According to r2SCAN, SrMg2Rh2B (P4/mmm) has a resistivity times mean free path along worst axis of 18.9 ×10⁻¹⁶ Ω m².
At the r2SCAN level, MgPd14Cu (Amm2) shows a resistivity times mean free path along worst axis of 12.4 ×10⁻¹⁶ Ω m² and a spin polarisation of current of 9 %.
At the r2SCAN level, InScCa₂O (P4/mmm) shows a resistivity times mean free path along worst axis of 191 ×10⁻¹⁶ Ω m².
At the r2SCAN level, GaInCu₆ (Pmm2) shows a resistivity times mean free path along worst axis of 9.67 ×10⁻¹⁶ Ω m².
According to r2SCAN, Fe₂Sc₇Se₂ (Imm2) has a resistivity times mean free path along worst axis of 268 ×10⁻¹⁶ Ω m².
At the r2SCAN level, Al₅CuSc (P4/mmm) shows a resistivity times mean free path along worst axis of 21.7 ×10⁻¹⁶ Ω m².
According to r2SCAN, Ga₁₂AgSc₃ (P4/mmm) has a resistivity times mean free path along worst axis of 20.4 ×10⁻¹⁶ Ω m².
According to r2SCAN, Ti₅H₆ (Immm) has a resistivity times mean free path along worst axis of 35.8 ×10⁻¹⁶ Ω m² and a spin polarisation of current of 2 %.
According to r2SCAN, Pd₈Cr₂V (C2/m) has a resistivity times mean free path along worst axis of 21.8 ×10⁻¹⁶ Ω m².
According to r2SCAN, PdAgCl₂F₄ (P-1) has a resistivity times mean free path along worst axis of 129 ×10⁻¹⁶ Ω m² and a spin polarisation of current of -94 %.
According to r2SCAN, tetragonal NbSrO₃ has a resistivity times mean free path along worst axis of 14.9 ×10⁻¹⁶ Ω m².
According to r2SCAN, Zn₃Ag₂Rh (Cmmm) has a resistivity times mean free path along worst axis of 16.2 ×10⁻¹⁶ Ω m².
At the r2SCAN+rVV10 level, PdSr₂Br (P2₁/m) shows a resistivity times mean free path along worst axis of 75.6 ×10⁻¹⁶ Ω m².
At the r2SCAN level, Cu₂PS₄ (I-42m) shows a resistivity times mean free path along worst axis of 34.6 ×10⁻¹⁶ Ω m² and a spin polarisation of current of -67 %.
At the r2SCAN level, V₂CoS₄ (C2/m) shows a resistivity times mean free path along worst axis of 672 ×10⁻¹⁶ Ω m² and a spin polarisation of current of 100 %.
According to r2SCAN, GaCuLa₂ (P4/mmm) has a resistivity times mean free path along worst axis of 18.7 ×10⁻¹⁶ Ω m² and a spin polarisation of current of -8 %.
According to r2SCAN, Al₂AgCu (Cmcm) has a resistivity times mean free path along worst axis of 17.1 ×10⁻¹⁶ Ω m².
At the r2SCAN level, YMg7Zn5 (Imm2) shows a resistivity times mean free path along worst axis of 24.1 ×10⁻¹⁶ Ω m².
At the r2SCAN level, IrRh₃La₈ (Cm) shows a resistivity times mean free path along worst axis of 31.3 ×10⁻¹⁶ Ω m².
At the r2SCAN level, Cu₄Co₃Zr₂ (Fmmm) shows a resistivity times mean free path along worst axis of 16.7 ×10⁻¹⁶ Ω m² and a spin polarisation of current of 0.0 %.
According to r2SCAN, TaNb2Mn8Al (P3m1) has a resistivity times mean free path along worst axis of 58.2 ×10⁻¹⁶ Ω m².
At the r2SCAN level, GaMnTiC (P-3m1) shows a resistivity times mean free path along worst axis of 99.8 ×10⁻¹⁶ Ω m².
At the r2SCAN level, Ni₉MoGe₂ (P4/mmm) shows a resistivity times mean free path along worst axis of 30.8 ×10⁻¹⁶ Ω m².
At the r2SCAN level, Ag₄IrMg₅ (P4/mmm) shows a resistivity times mean free path along worst axis of 12.0 ×10⁻¹⁶ Ω m².